Simulation summary

Q: What does r²SCAN give for cubic Nb6AlSb (niobium aluminum antimonide) [#200] (remark: the magnetic order is undecided)?
A: The total magnetic moment is 1.26 μB per formula unit.